Computed values

* quaternary Heusler AlCoFeTi: r2SCAN meta-GGA splitting of the top two valence bands 0.00 eV
* HgAgPS4 [Pc, monoclinic]: r2SCAN meta-GGA 11 component of the elastic stiffness tensor in Voigt notation 68.8 GPa, 12 component of the elastic stiffness tensor in Voigt notation 16.2 GPa, 13 component of the elastic stiffness tensor in Voigt notation 23.9 GPa, 22 component of the elastic stiffness tensor in Voigt notation 46.2 GPa, 23 component of the elastic stiffness tensor in Voigt notation 28.3 GPa, 33 component of the elastic stiffness tensor in Voigt notation 68.9 GPa
* Zn2CaSb2 [P-3m1, trigonal], Ho_Ca center, under the most favorable growth conditions for the defect: r2SCAN+rVV10 with HSE06 band edges (remark: further charges may be stable) formation energy (charge +1, Fermi level at VBM) 0.39 eV, formation energy (charge 0, Fermi level at VBM) 0.89 eV
* ordered Ba0.8Sr0.2O [I4/m, tetragonal], vanadium replacing strontium, under the most favorable growth conditions for the defect: r2SCAN with HSE06 band edges (remark: further charges may be stable) formation energy (charge +2, Fermi level at VBM) -4.55 eV
* orthorhombic CuSrO2, under an applied pressure of 5 GPa: GGA-PBEsol lowest zone-center optical phonon frequency (negative if imaginary) 75.17 cm^-1
* CdNaRbSe2 [I-4m2, tetragonal]: EV93 hole effective mass (harmonic mean over directions) 0.696 m_e
* Ca3SbBO3 [P63/mmc]: r2SCAN meta-GGA antimony electric field gradient (Vzz) -4.11 ×10²¹ V/m², asymmetry parameter of the electric field gradient at Sb 0.00, abs(CQ) for Sb 53.9 MHz, frequency of the uppermost Sb NQR line 16.2 MHz, boron electric field gradient (Vzz) 2.83 ×10²¹ V/m², asymmetry parameter of the electric field gradient at B 0.00
* Fe3Ru2Pt4Ni3 [P2/m]: HSE06 hybrid DFT (remark: not the ground state) theoretical band-gap energy 0.00 eV